DFT results

HSE predicts that La<sub>4</sub>N<sub>2</sub>S<sub>2</sub>Se (C2/m, monoclinic) has a cell volume V (18 atoms) of 464.7 Å³ and a volume per atom of 25.81 Å³.

r²SCAN predicts that Ca<sub>2</sub>MgGaN<sub>3</sub> (Cm, monoclinic) has a volume of the unit cell (14 atoms) of 198.1 Å³.

r²SCAN+rVV10 gives SnP2Se6 (R3) a cell volume (hexagonal axes) of 703.1 Å³ and a number of atoms in the cell of 27.

r²SCAN+rVV10 predicts that NaSi<sub>4</sub>As<sub>5</sub> (P2<sub>1</sub>/m, monoclinic) has a unit-cell volume of 478.8 Å³ and a number of formula units Z of 2.

rVV10 predicts that Hf<sub>5</sub>Sn<sub>3</sub> (P6<sub>3</sub>/mcm, hexagonal) has a unit cell volume of 357.9 Å³, a number of formula units Z of 2 and a volume per atom of 22.37 Å³.

r²SCAN gives half-Heusler LiCdSb a cell volume (Z = 4) of 298.6 Å³ and a volume per atom of 24.88 Å³.

r²SCAN predicts that W<sub>3</sub>NiB<sub>3</sub> (Cmcm, orthorhombic) has a unit cell volume (Z = 4) of 287.6 Å³ and a volume per atom of 10.27 Å³.

GGA-PBEsol predicts that BaSn<sub>2</sub> (Fd-3m, cubic) has a conventional cell volume (Z = 8) of 737.5 Å³ and a volume per atom of 30.73 Å³.

GGA-PBEsol gives cubic potassium metatantalate a cell volume of 63.37 Å³ and a number of atoms in the cell of 5.

r²SCAN gives CaLaAuCu (F-43m) a unit cell volume of 388.0 Å³ and a number of formula units Z of 4.

BEEF-vdW gives dicopper tin trisulfide (Cc, monoclinic) a conventional cell volume (Z = 4) of 507.6 Å³.

r²SCAN gives Dy<sub>2</sub>Ir<sub>2</sub>In (P4/mbm, tetragonal) a cell volume of 211.9 Å³ and a number of formula units Z of 2.

r²SCAN predicts that the titanium zinc boride Ti2ZnB2 (Cmmm, #65) has a cell volume V (10 atoms) of 111.2 Å³.

r²SCAN+rVV10 predicts that In<sub>2</sub>TiS<sub>5</sub> (C2/m, monoclinic) has a conventional cell volume of 712.3 Å³, a number of formula units Z of 4 and a volume per atom of 22.26 Å³.

PET-MAD-S 1.6 (machine-learned potential) gives PtSb (Fm-3m) a cell volume of 168.5 Å³ and a number of atoms in the cell of 8.

GGA-PBEsol gives Ti3C2Se (P-3m1) a cell volume (Z = 1) of 72.60 Å³ and a volume per atom of 12.10 Å³.